Calculated properties

[PBEsol+SOC] MgFe3C [Pm-3m] (remark: another spin order may be lower): total magnetic moment = 4.03 μB/formula unit
[r2SCAN] RaYbAgS3 [C2/m]: total magnetic moment = 0.97 μB/formula unit
[HSE06] monoclinic BiCd4O10B3 [Cm]: total magnetic moment = 0.00 μB/formula unit
[OFR2] tetragonal PdMn [P4/mmm]: total magnetic moment = 0.00 μB/formula unit
[rev-vdW-DF2] tetragonal AlFe2Cr [P4/mmm]: total magnetic moment = 0.00 μB/formula unit
[LDA] La3TiAl2O9 [Cmmm] (remark: another spin order may be lower): total magnetic moment = 0.86 μB/formula unit
[r2SCAN+U+rVV10] monoclinic Mn5KCl12 [P2_1/m]: total magnetic moment = 24.00 μB/formula unit
[PBEsol] tetragonal Ru2Pb3O7 [I4/mmm] (remark: doubtful; another spin order may be lower): total magnetic moment = 1.61 μB/formula unit
[AM05] Ti3GeO [Pm-3m] (remark: doubtful; another spin order may be lower): total magnetic moment = 0.9 μB/formula unit
[PBE] LuNiP [P63/mmc]: total magnetic moment = 0.00 μB/formula unit
[r2SCAN] ZrSi3 [Cmcm]: total magnetic moment = 0.00 μB/formula unit
[HSE06] N-Nb2O5: total magnetic moment = 0.00 μB/formula unit